{"compound": "Sr2NiIn2Sn4", "space_group": "I4/mmm", "system": "119Sn Mössbauer spectrum", "method": "DFT-r2SCAN", "δ_IS (Sn, rel. to CaSnO3 or SnO2) [mm/s]": 2.38, "electric quadrupole splitting at the tin nucleus [mm/s]": 0.43, "EFG V_zz (Sn) [×10²¹ V/m²]": -4.96, "η_Q(Sn)": 0.52}